Computed values

We ran Boltzmann transport at a constant relaxation time (r²SCAN's bands fitted to HSE06's, with spin-orbit coupling) on CsMgBr3 (Pm-3m) (temperature: 600, bands: hse06, doping: 21) and found that its peak power factor with electrons at 600 K for 10 fs is 6.1 μW/(cm K²), its peak power factor with electrons at 600 K for 10 fs along the best axis is 6.1 μW/(cm K²), its ratio of the best axis's peak power factor with electrons at 600 K to the worst axis's at that doping is 1.0, its Seebeck coefficient with 10²¹ holes per cm³ at 600 K from the bands alone is 159 μV/K, its conductivity mass with 10²¹ holes per cm³ at 600 K is 1.80 mₑ and its complexity factor with 10²¹ holes per cm³ at 600 K is 2.5.